Calculated properties

Task: estimate the optB88-vdW result for Ta2GaC MAX phase.
Answer: unit cell volume 115.2 Å³ and number of atoms in the cell 8